1. CaPtInGa (space group C2/m): DFT-r2SCAN mean Bader atomic volume of calcium 13.8 Å³, mean Bader atomic volume of platinum 26.9 Å³, mean Bader atomic volume of indium 24.2 Å³, mean Bader atomic volume of gallium 18.7 Å³
2. Pb₅C₄Ge (space group I4̄m2), +0.5% biaxial strain in the (001) plane: DFT-r2SCAN atomic volume 21.3 Å^3/atom
3. Cu₂BeSiTe₄ (space group I4̄2m), substitutional F impurity at the Te site: r²SCAN+rVV10 with HSE06 band edges (+/-) level relative to the valence band maximum 0.20 eV, (+/-) level's depth below the conduction band minimum 0.62 eV
4. SrCo3(CO3)4 (space group R3): r²SCAN+U unsigned quadrupole coupling constant (QCC) of Co 96.6 MHz, highest-frequency Co NQR line 20.5 MHz
5. Fr2MoOCl5 (space group I4mm), (100) surface, 7.3 Å film: DFT-r2SCAN surface electron affinity 4.23 eV
6. Ba₂MnO₄ (space group Pnma): DFT-HSE06 calculated direct band gap 2.37 eV
7. CaW₃O₉ (space group P2₁/m): DFT-HSE06 largest absolute integrated magnetization in any W atomic sphere 0.50 Bohr magnetons
8. Na2Li2HfO4 (space group C2/m): vdW-DF2 (remark: doubtful) direction-averaged hole mass m_h (harmonic mean) 1.411 m_0
9. KLiNp2Cl8 (space group P-1): r²SCAN+U μ_Np 3.68 Bohr magnetons
10. HgCd₃Cl₈ (space group R3̄m), small hole polaron: r²SCAN+rVV10 E_trap 0.43 eV, level position above the VBM 1.18 eV, strain energy of the distorted lattice 0.75 eV
11. Sc5CS4 (space group I4/m): DFT-r2SCAN ε′(633 nm) 0.85, imaginary part of the dielectric function at 633 nm 2.7
12. monoclinic ZrO2 (space group P21/c), Al on Zr's site next to Sc on Zr's site: DFT-r2SCAN metastable (-/2-) level relative to the valence band maximum 0.54 eV